GGA-PBEsol gives Nb2O5 in No. 10 a volume of the unit cell of 96.16 Å³, a number of atoms in the cell of 7 and a volume per atom of 13.74 Å³.
PET-MAD-S 1.6 (machine-learned potential) predicts that Y2Pt3PdCd2 in No. 8 has a volume of the unit cell (Z = 2) of 320.6 Å³ and a volume per atom of 20.04 Å³.
GGA-PBEsol predicts that Mg5Pt2 in No. 15 has a volume of the unit cell (28 atoms) of 525.4 Å³.
optB86b-vdW gives B2 ZrZn a volume of the unit cell of 36.39 Å³, a number of formula units Z of 1 and a volume per atom of 18.20 Å³.
HSE06 predicts that Ba2N6BrCl in No. 6 has a volume of the unit cell of 203.5 Å³ and a number of formula units Z of 1.
GGA-PBEsol predicts that Co5PdCu2 in No. 160 has a volume of the unit cell (hexagonal axes, 24 atoms) of 270.6 Å³.
r²SCAN gives Ca7BeNb8F48 in P1 a volume of the unit cell (64 atoms) of 1158 Å³ and a volume per atom of 18.10 Å³.
GGA-PBEsol gives sphalerite ZnTe a volume of the unit cell of 223.5 Å³, a number of formula units Z of 4 and a volume per atom of 27.93 Å³.